crystal, space group, method, result
SnGe₄Si₇, P3m1, GFN1-xTB (tight binding), unit cell volume 280.3 Å³; number of formula units Z 1; volume per atom 23.36 Å³
YLu₂Au₃, P4/mmm, r2SCAN meta-GGA, unit cell volume (Z = 1) 132.3 Å³
Hf4ZnP, I422, r2SCAN meta-GGA, unit cell volume (12 atoms) 221.6 Å³; volume per atom 18.47 Å³
half-Heusler DyPtBi, -, r2SCAN meta-GGA, unit cell volume 302.8 Å³; number of formula units Z 4; volume per atom 25.24 Å³
silver(III) fluoride, C2/c, r2SCAN meta-GGA, unit cell volume (Z = 4) 231.4 Å³
Pb2SeTe, P3m1, DFT (PBEsol), unit cell volume 154.3 Å³; number of formula units Z 1
KSr₂ScCu₂Zn₂, P6̄m2, r²SCAN+rVV10, unit cell volume (Z = 1) 244.2 Å³; volume per atom 30.52 Å³
W3MoN4, Fmm2, r2SCAN meta-GGA, unit cell volume 654.5 Å³; number of atoms in the cell 64